Computed values

## orthorhombic Te₂SO₇(010) grown on tetragonal GeO₂(100)
r²SCAN+rVV10 with HSE06 band edges results
valence band offset ΔE_v (positive if lower in GeO₂): -0.94 eV
conduction band offset ΔE_c (positive if lower in GeO₂): 0.13 eV

## Nb₃Al₂C (space group P4₁32, No. 213), neutral point defect V_Al
r²SCAN results
change in net magnetic moment per vacancy: 0.00 μ_B

## ZrSHCl (space group R3m), -2.4% uniaxial strain along [1-100]
HSE06+D3(BJ) results
calculated E_g: 2.89 eV

## Sc₄Ni₂RhGa (space group R3̄m, No. 166)
r²SCAN results
volume: 16.7 Å³/atom